Simulation summary

Compound & Symmetry & Case & Functional & Remark & Result \\
\hline
Na3AsS4 & Pmn21 & - & HSE06 & - & calculated band gap 3.44 eV \\
La2Pt3ZnSi4 & P-4m2 & - & r2SCAN & - & interband ε2 (0.5 eV) 54; interband ε2 (0.75 eV) 29; interband ε2 (1 eV) 21; interband ε2 (1.25 eV) 18; interband ε2 (1.5 eV) 15; interband ε2 (2 eV) 13 \\
Ba4AgAuO6 & Cmcm & Au on Ba's site, site 8g at 0.15 0.93 0.25 & r2SCAN with HSE06 band edges & further charges may be stable & emission width at 300 K (electron capture at charge 0) 0.38 eV \\
triclinic YPSe3 & P-1 & - & r2SCAN+rVV10 & - & density 4.67 g/cm³; energy above competing phases 67 meV/atom; cohesive energy 4.29 eV/atom \\
trigonal AgScP2S6 & P-31c & Cl_S & r2SCAN+rVV10 with HSE06 band edges & - & unpaired electrons (charge +1) 0.00; unpaired electrons (charge 0) 1; unpaired electrons (charge -1) 0.00 \\
tetragonal CrAmO4 & I4_1/amd & - & r2SCAN+U & - & calculated whole band gap of the insulating spin 3.65 eV \\
monoclinic KNa2PbF8 & P2/m & - & r2SCAN & - & mean Bader charge (K) 0.92 e; mean Bader charge (Na) 0.91 e; mean Bader charge (Pb) 2.51 e; mean Bader charge (F) -0.66 e \\
Zr3Pd4Bi4 & I-42m & electrons & HSE06 + SOC & - & Seebeck coefficient at 600 K (doping 1e+18 per cm³) -427 μV/K; Seebeck coefficient at 600 K (doping 1e+19 per cm³) -284 μV/K; Seebeck coefficient at 600 K (doping 1e+20 per cm³) -159 μV/K; Seebeck coefficient at 600 K (doping 1e+21 per cm³) -91 μV/K \\
orthorhombic Ba2Rh5B4 & Fmmm & - & r2SCAN & - & shear modulus 77 GPa; Young's modulus 196 GPa \\
ScB3N4 & P-43m & - & PET-MAD-S 1.6 (machine-learned potential) & - & volume 7.8 Å³ per atom \\
orthorhombic Sr3Sc2In9 & Immm & - & r2SCAN & - & resistivity times mean free path along worst axis 32.1 ×10⁻¹⁶ Ω m² \\
orthorhombic Mg4La3Ag4 & Immm & - & PET-OMat-S (machine-learned potential) & - & volume 25.3 Å³ per atom \\